[HSE] Hf₁₅SiO₃₂ [P1]: calculated band gap = 5.8 eV